Within OFR2, MnCa$_2$O$_3$ in Immm is found to have a magnetic moment of 0.00 μB per formula unit.
Ir$_3$Y$_5$ in P4/ncc was studied in r2SCAN, where its total magnetic moment per formula unit equals 0.00 μB.